| compound | symmetry | functional | remark | formation energy [eV per atom] |
|---|---|---|---|---|
| NaCuNiF6 | P-31c | r2SCAN+U | - | -2.22 |
| ordered Zr0.5Ti0.5S3 | P-1, #2 | BEEF-vdW | doubtful: it includes the strain energy of another functional's geometry | -1.15 |
| Al3CoV12 | Pmmm, #47 | DFT-r2SCAN | - | -0.17 |
| Ba2BiGePd6 | C2/m, #12 | DFT-r2SCAN | - | -0.60 |